Simulation summary

| compound | symmetry | case | method | remark | result |
|---|---|---|---|---|---|
| rhombohedral Mn3RbCs2Cl9 | R-3m | - | r²SCAN+U+rVV10 | - | hull distance 2 meV/atom; ρ_calc 3.44 g/cm³ |
| trigonal Cu3Ag2Co(10-10) surface | P-3m1 | 4.6 Å thick layer | HSE | doubtful: it includes the strain energy of another functional's geometry | surface energy per unit area 1.18 J/m² |
| cubic AlIrTaLi | F-43m | - | PET-MAD-S 1.6 (machine-learned potential) | without LO-TO splitting | highest Γ-point phonon frequency 431 1/cm |
| trigonal CoMgPbF6 | P-31c | - | r²SCAN+U | - | hull distance 25 meV/atom; ρ_calc 5.23 g/cm³; formation energy with SOC -2.862 eV atom⁻¹ |
| tetragonal Pt3SrAs | I4mm | - | r²SCAN | - | product of resistivity and electron mean free path along the least favourable axis 18.0 ×10⁻¹⁶ Ω m² |
| AlCa2Sr | - | (110) film, ~8 Å thick, indexed on the ordered crystal's axes | HSE | - | density of electronic states g(E) within roughly 0.2 eV on either side of the Fermi level 0.707 states/eV per atom |
| Heusler Co2TiSn | Fm-3m | - | r²SCAN | - | free-carrier plasma energy without interband screening 2.95 eV; position of the lowest plasmon resonance 15.65 eV; solar absorptivity of the opaque material 50 %; daylight transmittance of a 10 nm film 11 %; average interband dielectric loss factor ε″ over the 800–2500 nm band 9.0 |
| rhombohedral IrRh2RuLa6 | R3 | - | r²SCAN | metallic, and in good metals electrons carry most of the heat | Pugh's ratio B/G 3.04; longitudinal sound velocity 3.19 km/s; S-wave velocity VS 1.53 km/s; mean acoustic wave velocity 1.72 km/s; Debye temperature (ΘD) 166 K; minimum lattice thermal conductivity 0.37 W/mK |